Calculated properties

La2Pd2O5 in P42/m was studied in r2SCAN, where its C16 equals 21.2 GPa.

Within r2SCAN, HfZr2Au in P4mm is found to have a plasma frequency ω_p of 2.86 eV, a root-mean-square Fermi velocity of 3.30 ×10⁵ m/s, an electrical resistivity times electron MFP of 21.6 ×10⁻¹⁶ Ω m², a minimum plasma frequency of 2.29 eV, a ħω_p (max) of 3.11 eV and a ρλ product along the best axis of 18.8 ×10⁻¹⁶ Ω m².

Fr3RhF7 in P4/mbm was studied in r2SCAN, where its atomic volume equals 21.6 Å3/atom.

Ga2SiTe in I-42d (+2% uniaxial strain along [001]) was studied in r2SCAN (remark: without LO-TO splitting), where its top zone-centre optical mode equals 405 cm⁻¹.

Within r2SCAN+U+rVV10 shifted to the HSE06 gap, CsSrCrCl6 in P312 is found to have a n_∞ of 1.64, an ion-clamped dielectric constant of 2.70, a real part of the complex refractive index at 589 nm of 1.67, a long-wavelength birefringence of 0.009, a Δn(589 nm) of 0.010 and an Abbe no. of 31.

Within r2SCAN with HSE06 band edges, F on O's site in MgAl2O4 spinel in Fd-3m (in the growth that favours it most) (remark: further charges may be stable) is found to have a formation energy at the VBM for charge state +1 of -3.91 eV and a formation energy at the VBM for charge state -1 of 10.01 eV.

amorphous Al0.6Y0.4O1.5 on 3C-SiC was studied in r2SCAN (remark: a learned potential made the glass; this method failed its lab check), where its dielectric film density equals 3.874 g/cc and its ε_inf (insulator) equals 3.138.

Within r2SCAN, MgPd6Bi in P4/mmm is found to have a Pd 4d orbital occupancy per atom of 9.4, an E_F-referenced center of mass of the occupied Pd 4d partial DOS of -2.52 eV, a Bi 6s orbital occupancy per atom of 1.7, an E_F-referenced center of mass of the occupied Bi 6s partial DOS of -11.13 eV, a Bi 6p orbital occupancy per atom of 2.9 and an E_F-referenced center of mass of the occupied Bi 6p partial DOS of -4.63 eV.

Within r2SCAN+rVV10 with HSE06 band edges, F_{S} in Cu2HgSiTe3S in Cm (in the growth that favours it most) (remark: further charges may be stable) is found to have a defect formation energy at mid-gap of 1.47 eV.

Within r2SCAN, V7Al45 in C2/m is found to have a C11 of 207 GPa, a C12 of 55.5 GPa, a C13 of 53.4 GPa, a C22 of 205 GPa, a C23 of 59.7 GPa and a C33 of 201 GPa.

Within r2SCAN, the (210) surface plane of tetragonal Mo5Si3 in I4/mcm is found to have a surface energy σ of 2.61 J m-2.

Within r2SCAN+U, Sr3TiV2O9 in C2 is found to have a √⟨u_a²⟩ of V at 298 K of 0.058 Å, a root-mean-square displacement of vanadium atoms along b at 298 K of 0.057 Å, a 298 K rms displacement ⟨u_c²⟩^(1/2) of vanadium atoms of 0.057 Å, a √⟨u_a²⟩ of O at 298 K of 0.085 Å, a root-mean-square displacement of oxygen atoms along b at 298 K of 0.087 Å and a 298 K rms displacement ⟨u_c²⟩^(1/2) of oxygen atoms of 0.085 Å.

Within r2SCAN, Fe2HfSn in Fm-3m is found to have a DOS at the Fermi level of 0.56 per eV per atom.

SnSbSe4 in C2/m was studied in r2SCAN+rVV10, where its Bader partial charge averaged over Sn sites equals 1.34 e, its Bader partial charge averaged over Sb sites equals 1.11 e and its Bader partial charge averaged over Se sites equals -0.61 e.

La5AsS4 in I4/mmm was studied in r2SCAN+rVV10, where its spectral reflectance R(λ) at 450 nm equals 22 %, its spectral reflectance R(λ) at 550 nm equals 15 %, its spectral reflectance R(λ) at 633 nm equals 23 % and its spectral reflectance R(λ) at 650 nm equals 28 %.

Within r2SCAN, Mn5Co2 in R-3m is found to have a rigidity modulus of 55 GPa.

tetragonal ZrF4 was studied in r2SCAN, where its energy above hull (E_hull) equals 0.0 meV per atom, its cohesive energy equals 5.89 eV atom⁻¹ and its density equals 4.58 g/cc. In the lab, ZrF4 (C2/c) shows a cohesive energy of 5.85 eV per atom (heats of formation) and a density of 4.6 g/cm³ (289 K).

V_{O} in Cd3ZnO4 in Pmn21 (site 4b at 0.23 0.68 0.6) was studied in HSE06 (remark: further charges may be stable), where its ε(2+/0) − E_v equals 1.19 eV and its E_c − ε(2+/0) equals 0.11 eV.

EuAu2In4 in Pnma was studied in r2SCAN, where its minimum Au–In interatomic distance equals 2.81 Å and its minimum Eu–In interatomic distance equals 3.31 Å.

Within r2SCAN, KHfF5 in Immm is found to have a band gap E_g neglecting spin-orbit coupling (r2SCAN) of 7.53 eV.

La4Ni3Rh in Pmm2 was studied in r2SCAN, where its Im ε_inter at ħω = 3 eV equals 15 and its Im ε_inter at ħω = 5 eV equals 6.5.

Within r2SCAN, a-ZrO2 covered by La (remark: a learned potential made the glass; this method failed a lab check: effective work function on HfO₂) is found to have an eWF of 3.57 eV.

Within r2SCAN+rVV10 shifted to the HSE06 gap, Ba2SrSb2 in P-3m1 is found to have a computed offset of the absorption onset above the band gap of 0.45 eV, a photon energy at which the direct absorption coefficient reaches 10 μm⁻¹ of 1.55 eV, a linear absorption coefficient (direct transitions, 589 nm) of 15 per μm and an ideal solar cell efficiency for a 0.5 μm thick absorber with direct absorption only of 16.7 %.

Within r2SCAN+rVV10 with HSE06 band edges, S_{Cd} in MgCd4S5 in I-4 is found to have a zero-phonon line (ZPL) for hole capture at q = -1 of 1.75 eV, an E_rel (h⁺ capture at q = -1) of 0.86 eV, an avg. phonon energy (h⁺ capture at q = -1) of 16 meV, a lower-bound Huang-Rhys factor for capture of a hole by the defect with charge -1 of 52.5, a classical barrier for nonradiative hole capture in charge state -1 of 0.23 eV and a PL peak position for radiative hole capture by the -1 charge state of 0.89 eV.

Within r2SCAN, HfCoB4 in Pbam is found to have a real part of the dielectric constant at a wavelength of 633 nm of 1.1 and an ε_2 at 633 nm of 16.

Within r2SCAN, Hf2Rh2Ag in P4/mbm is found to have a Hf 5d partial density of states at the Fermi level per eV per Hf atom of 1.00, a Rh 4d partial density of states at the Fermi level per eV per Rh atom of 0.33 and an Ag 4d partial density of states at the Fermi level per eV per Ag atom of 0.041.

Within r2SCAN with HSE06's shift, Ge0.2Sb0.38Te0.23Se0.19 glass (remark: a learned potential made the glass; this method failed a lab check: Tauc gap, between like materials) is found to have a computed Tauc-plot optical bandgap of 0.494 eV.

Within LDA, KHgBiBr3Cl3 in P1 (remark: doubtful: it includes the strain energy of another functional's geometry) is found to have an E_f of -1.19 eV atom⁻¹.

Within r2SCAN with HSE06 band edges, Cl_{O} in orthorhombic AgAlO2 (site 4a at 0.12 0.17 0.44) is found to have an ε(1+/0) − E_v of 2.32 eV and an E_c − ε(1+/0) of 0.07 eV.

ZrAgGaAl in Pmmm was studied in r2SCAN, where its Zr 4d partial density of states at the Fermi level per eV per Zr atom equals 0.79, its Ag 4d partial density of states at the Fermi level per eV per Ag atom equals 0.069, its Ga 4s partial density of states at the Fermi level per eV per Ga atom equals 0.010, its Ga 4p partial density of states at the Fermi level per eV per Ga atom equals 0.17 and its Al 3p partial density of states at the Fermi level per eV per Al atom equals 0.18.

WTeSe on SnSe was studied in r2SCAN+rVV10 with HSE06 band edges (remark: this method failed a lab check: barrier for holes), where its VBO (SnSe − WTeSe) equals 0.670 eV.

Within r2SCAN+D4, Cd2SeI2 in P-3m1 is found to have a density of 6.05 g/cc.